Calculated properties

Formula	Symmetry	Case	Theory	Remark	Result
Fe₇O₈	R3m, no. 160	-	r2SCAN	-	mean atomic volume 10.0 A^3/atom
IrPdTi₄	P4/mmm, no. 123	-	r2SCAN	-	mean ε2 over 800–2500 nm (interband only, no Drude term) 41
Cs₂O₁₂Pu₃Th	R3̄, no. 148	-	r2SCAN+U	-	energy above the ground-state hull 107 meV/atom; density 6.60 g/cm3
P₂S₆Sc	R3, no. 146	-	r2SCAN+rVV10	-	unscreened plasma frequency 1.25 eV; root mean square (RMS) electron velocity on the Fermi surface 1.59 ×10⁵ m/s; ρλ 51.2 ×10⁻¹⁶ Ω m²; ħω_p,min 0.80 eV; maximum Drude plasma frequency 1.42 eV; ρλ along the most favorable axis 39.6 ×10⁻¹⁶ Ω m²
LaCo2Ga	P63/mmc	-	PBEsol	-	net spin moment 0.19 Bohr magnetons per atom
monetite (dicalcium phosphate)	P1, no. 1	-	r2SCAN	-	computed smallest direct band-gap energy E_g,dir 6.22 eV
Pb3(AsO4)Br3	R3m	-	r2SCAN+rVV10	-	mean atomic volume 25.9 A^3/atom
C6H38B2MgN18	R-3	-	r2SCAN+rVV10 shifted to the HSE06 gap	-	RI (long-wavelength limit) 1.62; ε_∞ 2.64; RI at 589 nm 1.64; zero-frequency electronic birefringence Δn(0) 0.024; double refraction for 589 nm light 0.023; ν_d 45
Ga₆Mg₂Pt	C2/m, no. 12	-	r2SCAN	-	Pt 5d orbital occupancy per atom 9.0; centre of gravity of the occupied Pt 5d states with respect to the Fermi energy -4.17 eV; Ga 4s orbital occupancy per atom 1.1; centre of gravity of the occupied Ga 4s states with respect to the Fermi energy -6.63 eV; Ga 4p orbital occupancy per atom 2.3; centre of gravity of the occupied Ga 4p states with respect to the Fermi energy -4.19 eV
hexagonal GST	P3̄m1, no. 164	-	r2SCAN+rVV10 shifted to the HSE06 gap	-	computed blueshift of the absorption onset from the bandgap 0.08 eV; direct absorption onset at α = 10 μm⁻¹ 1.07 eV; linear absorption coefficient (direct transitions, 589 nm) 130 per μm; η_max of an ideal 0.5 μm thick solar cell (direct transitions only) 15.5 %
Sr3CdPtO6	R-3c	-	GW (G₀W₀@r2SCAN)	-	computed smallest direct band-gap energy E_g,dir 4.18 eV; quasiparticle renormalization factor Z at the VBM 0.77; renormalisation factor Z at the conduction-band minimum 0.83; bandgap calculated with spin–orbit coupling (SOC) 3.90 eV; computed direct band gap with SOC 3.96 eV
GaOPS₃	P1, no. 1	-1.2% uniaxial strain along [001]	PBEsol	-	computed band gap E_g 2.79 eV
delafossite CuGaO2	R-3m	-	r2SCAN	-	a-axis CTE at 300 K 8.9 10⁻⁶/K; axial thermal expansivity (1/b)(db/dT) at 300 K 8.9 10⁻⁶/K; linear thermal expansion coefficient along the c axis at 300 K 2.7 10⁻⁶/K
KCd2InSe4	I-42m	-	r2SCAN	doubtful	static relative permittivity 10.1
S₅SbSc₆	C2/m, no. 12	-	r2SCAN	-	spectral position of the reflectivity minimum 540 nm; R at the reflectance dip 20 %
Ge₂Sn	I4̄m2, no. 119	-	PBEsol	without LO-TO splitting	highest-frequency Γ mode without LO–TO splitting 247 cm⁻¹
amorphous Si95H5 at 2.219 g/cm³	-	-	r2SCAN with HSE06's shift	a learned potential made the glass; this method failed a lab check: refractive index	refractive index at a wavelength of 633 nm 4.229
Rh2Pd2SbAs	P4mm	-1% uniaxial strain along [110]	r2SCAN	-	mean atomic volume 16.5 A^3/atom
MgPd₄Zn₂Zr	P4/mmm, no. 123	-	r2SCAN	-	ε_2^inter(0.5 eV) 52; ε_2^inter(0.75 eV) 32; ε_2^inter(1 eV) 20; ε_2^inter(1.25 eV) 17; ε_2^inter(1.5 eV) 14; ε_2^inter(2 eV) 12
rutile iridium oxide	-	-	r2SCAN	-	unscreened Drude plasma energy 3.91 eV; smallest principal value of unscreened ħω_p 3.19 eV; lowest plasmon frequency 8.73 eV; absorptance averaged over the solar spectrum in the opaque limit 60 %; luminous transmittance of a 10 nm thick film 79 %; hyperbolic window width 0.00 eV
GeHf₃O₈	I4̄2m, no. 121	vacant Hf site, site 2a at 0 0 0	r2SCAN with HSE06 band edges	further charges may be stable	no. of unpaired electrons for defect charge +2 0.00; no. of unpaired electrons for defect charge -3 1; no. of unpaired electrons for defect charge -4 0.00
GaMn₂V₂	Pm, no. 6	-	r2SCAN	-	largest local spin moment inside an integration sphere 3.07 μB
CaMnOSe	Pnma, no. 62	-	HSE06	-	computed band gap E_g 3.24 eV
VRh5Zn2	I4/mmm	-	r2SCAN	-	unscreened plasma frequency 4.07 eV; root mean square (RMS) electron velocity on the Fermi surface 3.91 ×10⁵ m/s; ρλ 12.5 ×10⁻¹⁶ Ω m²; ħω_p,min 4.06 eV; maximum Drude plasma frequency 4.10 eV; ρλ along the most favorable axis 11.4 ×10⁻¹⁶ Ω m²